Calculated properties

- Ti4C3N [Pm-3m]: PBEsol volume per atom 9.7 Å³/atom
- W4GeSi7 [Amm2], at 4 GPa: LDA calculated band gap E_g 0.00 eV
- Ca2TaN3 [Cmc21]: PBE calculated band gap E_g 2.95 eV
- In2AlAs2Sb [Imm2], -3% [001] uniaxial strain: PBEsol (remark: doubtful: the gap is so narrow that the bands may be crossed or inverted) calculated band gap E_g 0.13 eV
- K2CuO2 [Immm]: r2SCAN+rVV10 mass density 3.86 g cm⁻³, E_coh per atom 3.53 eV/atom
- Ba2Fe6Cu3As7 [Imm2]: r2SCAN mass density 6.34 g cm⁻³, signed distance to the hull of all other phases (positive above) 62 meV/atom, E_coh per atom 3.90 eV/atom, density of states at the Fermi energy 0.50 per eV per atom
- MoAg4Zn5 [P4/mmm]: r2SCAN volume per atom 15.3 Å³/atom
- Ba2ZnTeO6 [R-3m]: at 0 K, the Pockels tensor maximum clamped Pockels coefficient r^S 0.00 pm/V, clamped (n³r/ε)_max with ε along the field 0.00 pm/V, largest product of refractive index cubed and clamped Pockels coefficient 0.00 pm/V
- CdSb2O6 [P-31m], on the lattice of PbSb2O6: AM05 (remark: doubtful) harmonic mean of the directional hole effective masses 5.296 m₀
- CsAuBr2Cl [I4/mmm]: r2SCAN+rVV10 with independent particles and HSE06's gap, where absorption reaches 1 per μm (remark: by direct transitions alone, 0.04 eV above the indirect gap) E(α = 1 μm⁻¹) 0.80 eV
- TaVGeC [P63mc]: r2SCAN volume per atom 13.0 Å³/atom
- LiSbO2 [P4mm], sheet, 4 layers thick: LDA (remark: doubtful) VBM depth below vacuum 4.98 eV
- RbAuSe3 [C2/c]: r2SCAN+rVV10 ΔH_f -0.52 eV/atom
- CsCrBr2Cl [P3121]: r2SCAN magnetic moment per atom 0.80 μB/atom
- Cs2AgSbCl6 double perovskite [Fm-3m], at 6 GPa: PBE harmonic mean of the directional hole effective masses 0.311 m₀
- Os2HfSn [Fm-3m]: r2SCAN calculated band gap E_g 0.53 eV